Calculated properties

Sr5Ca6La (space group Immm) was studied in r²SCAN, where its calculated band gap equals 0.00 eV.
Within PBEsol+SOC, SrYSn6 (space group P4/mmm) is found to have a ħω_max of 20 meV.